Computed values

r²SCAN predicts that Zr4InSnN2 (space group P-6m2) has an orbital-resolved DOS at EF for Zr 4d (eV⁻¹ per Zr atom) of 0.67, an orbital-resolved DOS at EF for In 5s (eV⁻¹ per In atom) of 0.021, an orbital-resolved DOS at EF for In 5p (eV⁻¹ per In atom) of 0.20, an orbital-resolved DOS at EF for Sn 5s (eV⁻¹ per Sn atom) of 0.028, an orbital-resolved DOS at EF for Sn 5p (eV⁻¹ per Sn atom) of 0.20 and an orbital-resolved DOS at EF for N 2p (eV⁻¹ per N atom) of 0.074.
r²SCAN+rVV10 predicts that monoclinic K2TlBSe3 (space group P2_1/m, no. 11) has a calculated minimum vertical gap between the valence and conduction bands of 2.52 eV and a calculated SOC-corrected band gap of 2.35 eV.
r²SCAN gives tetragonal Sr4CaO5 (space group I4/m, no. 87) a splitting of the top two valence bands of 0.00 eV.
HSE06 + SOC gives n-type carriers in tetragonal Al4C2SeS (space group I-4, no. 82) a thermoelectric power (TEP) at 600 K with doping of 1e+18 per cubic centimetre of -448 uV/K, a thermoelectric power (TEP) at 600 K with doping of 1e+19 per cubic centimetre of -257 uV/K and a thermoelectric power (TEP) at 600 K with doping of 1e+20 per cubic centimetre of -112 uV/K.
r²SCAN+rVV10 gives monoclinic Cs2Pd2UTe4 (space group C2/m, no. 12) a magnetic moment of 0.0 μ_B/atom.
HSE06 predicts that orthorhombic BaC2O5 (space group Pna2_1, no. 33) has a calculated minimum vertical gap between the valence and conduction bands of 7.06 eV, a calculated SOC-corrected band gap of 7.03 eV, a crystal density of 3.40 g cm⁻³ and an energy relative to competing phases of 45 meV per atom.
r²SCAN shifted to the HSE06 gap predicts that orthorhombic Cs2Ga2As2O7 (space group Imm2, no. 44) has a refractive index n along [100] at λ = 589 nm of 1.76, a RI at 589 nm (along b) of 1.72 and a refractive index along the c axis at 589 nm of 1.76.
r²SCAN+rVV10 gives cubic Nb (110) on an orthorhombic CaB2O4 (101) substrate a minimum interfacial distance of 2.06 Å and an interface dipole barrier of 1.80 eV.
r²SCAN+rVV10 shifted to the HSE06 gap predicts that HoO(NO3) (space group Pcca) has a refractive index n along [100] at λ = 589 nm of 1.82, a RI at 589 nm (along b) of 1.99 and a refractive index along the c axis at 589 nm of 1.83.
r²SCAN+rVV10 and r²SCAN predicts that monoclinic Zn(N3)2 (space group P2_1/c, no. 14) has a Frohlich coupling strength for holes of 7.79 and an effective LO phonon energy ħω_LO of 33 meV.
r²SCAN gives tetragonal PaMn2Si2C (space group P4/mmm, no. 123) a cell volume per atom of 14 Å³/atom.
r²SCAN+U+rVV10 predicts that tetragonal Cs2TiI5 (space group I4mm, no. 107) has a modulus of the titanium nuclear quadrupole coupling e²Qq/h of 67.5 MHz and a highest NQR transition frequency for Ti of 14.5 MHz.